Compound & Symmetry & Functional & Result \\
\hline
monoclinic RbBiZnTe$_{3}$ & P2$_{1}$/m, monoclinic & r2SCAN+rVV10 & E_above_hull 16 meV per atom; E$_{coh}$ 2.74 eV per atom; ρ 5.65 g/cm³; formation energy with SOC -0.602 eV per atom \\
orthorhombic CuSbOSe & Pmc2$_{1}$, orthorhombic & DFT-r2SCAN & E_above_hull 56 meV per atom; E$_{coh}$ 3.60 eV per atom; ρ 6.27 g/cm³; formation energy with SOC -0.643 eV per atom \\
monoclinic Na$_{3}$Ca$_{2}$PuO$_{6}$ & C2/m, monoclinic & r2SCAN+U & E_above_hull 0.0 meV per atom; ρ 4.95 g/cm³ \\
monoclinic Rb$_{3}$Np$_{2}$PuSe$_{6}$ & C2/m, monoclinic & r2SCAN+rVV10 & E_above_hull 0.0 meV per atom; E$_{coh}$ 4.49 eV per atom; ρ 6.27 g/cm³ \\